First-principles data

r²SCAN run on F2 Ge2 Ho3 Li1 O8 (No. 15), at T = 300 K finished: 3rd-order/2nd-order force ratio in percent for thermal displacements with classical statistics = 15, percentage of the inverse lifetime of heat-carrying phonons due to four-phonon collisions = 9, percentage of lattice thermal conductivity from wave-like tunnelling = 17
r2SCAN+rVV10 run on Cd1 Cu2 Ge1 Se1 Te3 (No. 8), at T = 300 K finished: 3rd-order/2nd-order force ratio in percent for thermal displacements with classical statistics = 22, percentage of the inverse lifetime of heat-carrying phonons due to four-phonon collisions = 15, percentage of lattice thermal conductivity from wave-like tunnelling = 2
r2SCAN+U run on C4 Ca1 Ni3 O12 (No. 155), at T = 300 K finished: 3rd-order/2nd-order force ratio in percent for thermal displacements with classical statistics = 13
r²SCAN run on B2 Mo3 (No. 127), at T = 300 K finished: 3rd-order/2nd-order force ratio in percent for thermal displacements with classical statistics = 11, percentage of the inverse lifetime of heat-carrying phonons due to four-phonon collisions = 4, percentage of lattice thermal conductivity from wave-like tunnelling = 0.00
r²SCAN run on Co5 Mn1 Se8 (No. 216), at T = 300 K finished: 3rd-order/2nd-order force ratio in percent for thermal displacements with classical statistics = 17, percentage of the inverse lifetime of heat-carrying phonons due to four-phonon collisions = 4, percentage of lattice thermal conductivity from wave-like tunnelling = 2
r2SCAN+U run on Mg1 O3 V1 (No. 63), at T = 300 K finished: 3rd-order/2nd-order force ratio in percent for thermal displacements with classical statistics = 15, percentage of the inverse lifetime of heat-carrying phonons due to four-phonon collisions = 24, percentage of lattice thermal conductivity from wave-like tunnelling = 3
r²SCAN run on C2 Cu1 Na1 (No. 123), at T = 300 K finished: 3rd-order/2nd-order force ratio in percent for thermal displacements with classical statistics = 17
r²SCAN run on Co2MnGe (Fm-3m), at 600 K finished: 3rd-order/2nd-order force ratio in percent for thermal displacements with classical statistics = 20, percentage of the inverse lifetime of heat-carrying phonons due to four-phonon collisions = 22, percentage of lattice thermal conductivity from wave-like tunnelling = 2
r²SCAN run on pyrite platinum diphosphide, at T = 600 K finished: 3rd-order/2nd-order force ratio in percent for thermal displacements with classical statistics = 14, percentage of the inverse lifetime of heat-carrying phonons due to four-phonon collisions = 7, percentage of lattice thermal conductivity from wave-like tunnelling = 1
r²SCAN run on Chevrel-phase Mo₃Se₄, at T = 600 K finished: 3rd-order/2nd-order force ratio in percent for thermal displacements with classical statistics = 26, percentage of the inverse lifetime of heat-carrying phonons due to four-phonon collisions = 5, percentage of lattice thermal conductivity from wave-like tunnelling = 9
r²SCAN run on Na1 Nd1 S2 (No. 166), at T = 600 K finished: 3rd-order/2nd-order force ratio in percent for thermal displacements with classical statistics = 29, percentage of the inverse lifetime of heat-carrying phonons due to four-phonon collisions = 18, percentage of lattice thermal conductivity from wave-like tunnelling = 9
r²SCAN run on BaPdRhO6 (P312), at 600 K finished: 3rd-order/2nd-order force ratio in percent for thermal displacements with classical statistics = 22, percentage of the inverse lifetime of heat-carrying phonons due to four-phonon collisions = 14, percentage of lattice thermal conductivity from wave-like tunnelling = 11